First-principles data

With r2SCAN, we obtain for Pb8Zn(BO3)6 [R-3, #148] a mean phonon frequency (Pb) of 80 cm-1, a mean phonon frequency (Zn) of 160 cm-1, a mean phonon frequency (B) of 872 cm-1 and a mean phonon frequency (O) of 442 cm-1. Calculations on BaZr4(PO4)6 [R-3, #148] with r2SCAN yield a mean phonon frequency (Ba) of 77 cm-1, a mean phonon frequency (Zr) of 233 cm-1, a mean phonon frequency (P) of 654 cm-1 and a mean phonon frequency (O) of 499 cm-1. Calculations on FeVO4·H2O [P-1, #2] with r2SCAN+U yield a mean phonon frequency (Fe) of 238 cm-1, a mean phonon frequency (V) of 418 cm-1, a mean phonon frequency (O) of 426 cm-1 and a mean phonon frequency (H) of 1643 cm-1. Calculations on Ba8SrSb6 [R-3] with r2SCAN+rVV10 yield a mean phonon frequency (Ba) of 73 cm-1, a mean phonon frequency (Sr) of 75 cm-1 and a mean phonon frequency (Sb) of 88 cm-1.